DFT results

At the r2SCAN+U level, CoCrVO5 in C2/c shows an energy above the lowest-energy combination of other phases of 49 meV/atom.

At the r2SCAN+rVV10 level, the potassium copper nickel chloride K2CuNiCl6 in P21/c, No. 14 shows an energy above the lowest-energy combination of other phases of 24 meV/atom.

At the DFT (r2SCAN) level, ThGeS in I4/mmm, No. 139 shows an energy above the lowest-energy combination of other phases of -99 meV/atom and a D(E_F) of 0.21 per eV per atom.

At the r2SCAN+U level, CrGe2O6 in Amm2 shows an energy above the lowest-energy combination of other phases of 19 meV/atom.

At the r2SCAN+rVV10 level, the cesium nickel tin chloride Cs2NiSnCl6 in Fm-3m, No. 225 shows an energy above the lowest-energy combination of other phases of 25 meV/atom.

At the r2SCAN+U+rVV10 level, ordered K0.5Li0.5MnO2 in Pmn21, No. 31 shows an energy above the lowest-energy combination of other phases of 18 meV/atom.

According to r2SCAN+rVV10, the yttrium cadmium nitride Y3CdN in Pm-3m, No. 221 has an energy above the lowest-energy combination of other phases of 13 meV/atom and a D(E_F) of 0.36 per eV per atom.

At the DFT (r2SCAN) level, Pa3Os2RhP3 in P3m1 shows an energy above the lowest-energy combination of other phases of 7 meV/atom.

At the DFT (r2SCAN) level, KHf2SbO6 in R3m, No. 160 shows an energy above the lowest-energy combination of other phases of 62 meV/atom.

At the DFT (r2SCAN) level, LaMnGa2Al in I-4m2 shows an energy above the lowest-energy combination of other phases of 39 meV/atom and a D(E_F) of 0.39 per eV per atom.

According to DFT (r2SCAN), the cesium lutetium oxide CsLuO2 in R3, No. 146 has an energy above the lowest-energy combination of other phases of 79 meV/atom.

According to DFT (r2SCAN), the lithium zinc molybdenum nitride Li2ZnMo2N4 in P-3m1, No. 164 has an energy above the lowest-energy combination of other phases of 12 meV/atom.

According to DFT (r2SCAN), the iridium platinum boride IrPtB in Fddd, No. 70 has an energy above the lowest-energy combination of other phases of -45 meV/atom and a D(E_F) of 0.39 per eV per atom.

At the r2SCAN+rVV10 level, the palladium chloride Pd5Cl14 in C2/m, No. 12 shows an energy above the lowest-energy combination of other phases of 54 meV/atom and a crystal binding energy relative to isolated atoms of 2.75 eV atom⁻¹.

At the r2SCAN+rVV10 level, RhReAs2Te2 in P-1, No. 2 shows an energy above the lowest-energy combination of other phases of 12 meV/atom.

According to DFT (r2SCAN), chalcopyrite BeCN2 has an energy above the lowest-energy combination of other phases of 130 meV/atom.